{"formula": "tetragonal AgCuCdSiSe₄", "sg": "#82", "xc": "r²SCAN with the gap of HSE06, with independent particles", "largest principal refractive index at 1550 nm": 2.71}